Computed values

r2SCAN+rVV10 with HSE06 band edges gives Li on Mg's site in Mg3Se2S (Cc) (site 4a at 0.02 0.42 0.01) (remark: further charges may be stable) a zero phonon line (electron capture at charge 0) of 2.52 eV, a relaxation energy (electron capture at charge 0) of 0.68 eV, a mean phonon energy (electron capture at charge 0) of 30 meV, a lower bound on the Huang Rhys factor (electron capture at charge 0) of 22.6, a classical barrier to nonradiative capture (electron capture at charge 0) of 1.25 eV and an emission peak if radiative (electron capture at charge 0) of 1.84 eV.